PBEsol+DMFT at 600 K with a fixed double counting gives trigonal Ni-Bi compound Ni₉Bi (P3̄, #147) (double counting: fixed, kelvin: 600) a smaller of the magnetic-ion shares of the valence and conduction band edge states in DMFT, taken as 0 when no gap exists or a wide band sets it of 0.0 %.
PBEsol+DMFT at 600 K gives rhombohedral silver cobalt fluoride (AgCoF₃) (R3̄c, #167) (double counting: following, kelvin: 600) a smaller of the magnetic-ion shares of the valence and conduction band edge states in DMFT, taken as 0 when no gap exists or a wide band sets it of 0.0 %.